With r²SCAN+U, we obtain for perovskite sodium nickel trifluoride (300 K) a frequency below which phonons contribute 50% of κ_L of 67 cm⁻¹ and a frequency below which phonons contribute 90% of κ_L of 263 cm⁻¹. With r²SCAN, we obtain for RuCa2K3O6 [No. 12] (600 K) a frequency below which phonons contribute 50% of κ_L of 69 cm⁻¹ and a frequency below which phonons contribute 90% of κ_L of 235 cm⁻¹. With r²SCAN, we obtain for Al4CdAs4Se [No. 160] (300 K) a frequency below which phonons contribute 50% of κ_L of 82 cm⁻¹ and a frequency below which phonons contribute 90% of κ_L of 126 cm⁻¹. With r²SCAN+rVV10, we obtain for CaYAgTe3 [Pnma] (at 300 K) a frequency below which phonons contribute 50% of κ_L of 25 cm⁻¹ and a frequency below which phonons contribute 90% of κ_L of 94 cm⁻¹. With r²SCAN, we obtain for GaMg2CuS4 [No. 121] (300 K) a frequency below which phonons contribute 50% of κ_L of 42 cm⁻¹ and a frequency below which phonons contribute 90% of κ_L of 132 cm⁻¹. Calculations on AgBS2 [No. 122] (300 K) with r²SCAN yield a frequency below which phonons contribute 50% of κ_L of 54 cm⁻¹ and a frequency below which phonons contribute 90% of κ_L of 317 cm⁻¹. With r²SCAN, we obtain for TbSF [No. 129] (600 K) a frequency below which phonons contribute 50% of κ_L of 67 cm⁻¹ and a frequency below which phonons contribute 90% of κ_L of 223 cm⁻¹. With r²SCAN+U, we obtain for CaFe2P4O14 [No. 2] (300 K) a frequency below which phonons contribute 50% of κ_L of 71 cm⁻¹ and a frequency below which phonons contribute 90% of κ_L of 253 cm⁻¹. With r²SCAN, we obtain for BaZn2(AsO4)2 [R-3] (at 600 K) a frequency below which phonons contribute 50% of κ_L of 52 cm⁻¹ and a frequency below which phonons contribute 90% of κ_L of 224 cm⁻¹. With r²SCAN+rVV10, we obtain for Pt3Cs2S4 [No. 69] (600 K) a frequency below which phonons contribute 50% of κ_L of 51 cm⁻¹ and a frequency below which phonons contribute 90% of κ_L of 148 cm⁻¹. Calculations on CuAlP2S6 [R3] (at 600 K) with r²SCAN+rVV10 yield a frequency below which phonons contribute 50% of κ_L of 45 cm⁻¹ and a frequency below which phonons contribute 90% of κ_L of 98 cm⁻¹. With r²SCAN, we obtain for scheelite lutetium vanadate (300 K) a frequency below which phonons contribute 50% of κ_L of 63 cm⁻¹ and a frequency below which phonons contribute 90% of κ_L of 259 cm⁻¹.